{"compound": "RbEuAsS3", "space_group": "P21/c", "method": "r2SCAN+rVV10", "magnetization M [μB per atom]": 1.17}
{"compound": "Au2Ag5Pd2", "space_group": "P-1, #2", "method": "r2SCAN", "magnetization M [μB per atom]": 0.00}
{"compound": "AgCoTeO6", "space_group": "Cc", "method": "r2SCAN+U", "magnetization M [μB per atom]": 0.00}
{"compound": "MnHfSb2", "space_group": "P-3m1", "method": "HSE12", "magnetization M [μB per atom]": 1.18}
{"compound": "GaNiF5", "space_group": "C2/c, #15", "method": "r2SCAN+U", "magnetization M [μB per atom]": 0.00}
{"compound": "HgCu2K3F9", "space_group": "P-3m1, #164", "method": "r2SCAN", "magnetization M [μB per atom]": 0.13}
{"compound": "Mn4GeC2As", "space_group": "P-6m2, #187", "method": "HSE06", "magnetization M [μB per atom]": 1.78}
{"compound": "Rh3Np", "space_group": "R-3m, #166", "method": "LDA", "magnetization M [μB per atom]": 0.36}
{"compound": "Sr4O6S2", "space_group": "P1, #1", "method": "r2SCAN", "magnetization M [μB per atom]": 0.00}
{"compound": "SnRb2As2", "space_group": "Ibam, #72", "method": "r2SCAN+rVV10", "magnetization M [μB per atom]": 0.00}
{"compound": "ZnNi6Co", "space_group": "Fm-3m, #225", "method": "PBEsol", "magnetization M [μB per atom]": 0.57}
{"compound": "Fe4Ta3Ti", "space_group": "P4/mmm, #123", "method": "r2SCAN", "magnetization M [μB per atom]": 0.38}
{"compound": "ZnBe4S5", "space_group": "I-4", "method": "r2SCAN", "magnetization M [μB per atom]": 0.00}
{"compound": "Mg4SiN4", "space_group": "Cmcm, #63", "method": "r2SCAN", "magnetization M [μB per atom]": 0.00}
{"compound": "Co2FeTi3", "space_group": "P4/mmm, #123", "method": "r2SCAN", "magnetization M [μB per atom]": 0.30}
{"compound": "Cu2Tl3Br2Cl5", "space_group": "I4/mmm, #139", "method": "r2SCAN+rVV10", "magnetization M [μB per atom]": 0.00}
{"compound": "Co2Ni5Pd2", "space_group": "C2/m", "method": "r2SCAN", "magnetization M [μB per atom]": 0.92}
{"compound": "Ga2Zn6HgS9Cl2", "space_group": "Imm2, #44", "method": "r2SCAN+rVV10", "magnetization M [μB per atom]": 0.00}
{"compound": "Fe7P6O24", "space_group": "P-1, #2", "method": "r2SCAN+U", "magnetization M [μB per atom]": 0.00}
{"compound": "Zn2ScY6", "space_group": "C2/m, #12", "method": "r2SCAN", "magnetization M [μB per atom]": 0.08}
{"compound": "ordered Hf2.5Zr0.5S4", "space_group": "Cm, #8", "method": "r2SCAN", "magnetization M [μB per atom]": 0.00}
{"compound": "ZnNi2", "space_group": "C2/m, #12", "method": "r2SCAN", "magnetization M [μB per atom]": 0.18}
{"compound": "NiCrO5P", "space_group": "C2/c, #15", "method": "r2SCAN+U", "magnetization M [μB per atom]": 0.12}
{"compound": "Ti2PdAl3", "space_group": "R-3m", "system": "on the lattice of Zr2PdAl3", "method": "HSE06", "magnetization M [μB per atom]": 0.47}